Computed values

With PET-OMat-S (machine-learned potential), we obtain for WMoIrPt (Pmm2) a cell volume (Z = 1) of 60.95 Å³.